Calculated properties

Crystal & Space group & Functional & Remark & Result \\
\hline
Nb$_{2}$Zn$_{2}$Al & No. 65 & DFT-r2SCAN & elastically unstable & elastic constant (C11) 229 GPa; elastic constant (C12) 109 GPa; elastic constant (C13) 103 GPa; elastic constant (C22) 258 GPa; elastic constant (C23) 76.3 GPa; elastic constant (C33) 253 GPa \\
C$_{11}$H$_{9}$N$_{5}$S & No. 2 & r2SCAN+rVV10 & - & elastic constant (C45) -1.8 GPa; elastic constant (C46) 2.7 GPa; elastic constant (C56) -0.1 GPa \\